We ran r²SCAN+U+rVV10 on CsRbV2Cl8 (space group R-3) and found that its enthalpy of formation is -1.72 eV per atom.
We ran r2SCAN meta-GGA on boron carbide (B<sub>13</sub>C<sub>2</sub>) and found that its average volume of boron atoms by Bader partitioning is 6.4 Å^3 and its average volume of carbon atoms by Bader partitioning is 14.1 Å^3.
We ran r2SCAN meta-GGA on the MnP-type MoAs (100) surface (top layer As, then Mo) and found that its isotropic surface stress f (tensile positive) is 2.0 N/m.
When alpha-LiBO<sub>2</sub> is calculated with r2SCAN meta-GGA, the high-frequency dielectric constant is 2.51, the ionic part of the relative permittivity is 2.64, the RI is 1.58, the refractive index anisotropy (Δn) is 0.124, the sub-bandgap reflectance is 0.051 and the electronic polarizability is 2.94 Å³ per formula unit.
When Tl<sub>2</sub>PbNpS<sub>4</sub> (space group P2/m, #10) is calculated with HSE06 hybrid DFT, the calculated band gap is 1.18 eV.
We ran r²SCAN+rVV10 with HSE06 band edges on the point defect Tm<sub>Mo</sub> in MoSeS (space group P-3m1, #164) (remark: further charges may be stable) and found that its zero-phonon line energy E<sub>ZPL</sub> for capture of an electron by the defect with charge 0 is 1.01 eV, its Franck–Condon shift for electron capture at charge 0 is 0.03 eV, its vertical emission energy for radiative electron capture by the 0 state is 0.98 eV and its emission bandwidth at room temperature for electron capture by a center of charge 0 is 0.10 eV.
We ran r2SCAN meta-GGA on Ba<sub>2</sub>Sr<sub>4</sub>Ca<sub>3</sub> (space group Fmmm, #69) and found that its V/N is 55.9 Å^3/atom.
We ran r2SCAN meta-GGA on GaRuSbO<sub>6</sub> (space group P4<sub>2</sub>nm, #102) (for T = 300 K) and found that its κ<sub>L</sub> is 29 W/mK, its isotope-pure lattice thermal conductivity (LTC) is 30 W/mK, its phonon thermal conductivity κ<sub>ph</sub> in grains of size 100 nm is 15 W/mK, its lattice thermal diffusivity (D<sub>lat</sub>) is 10 mm²/s, its constant-volume volumetric heat capacity ρc_v is 2.78 MJ/(m³ K) and its heat-capacity-weighted anharmonic phonon linewidth as a percentage of frequency is 0.80.